[r2SCAN+rVV10] a-(SiO₂)₀.₈₉₅(La₂O₃)₀.₁₀₅ (remark: a learned potential made the glass): mean Born charge of La = 3.80 e, mean Born charge of O = -1.75 e, mean Born charge of Si = 3.26 e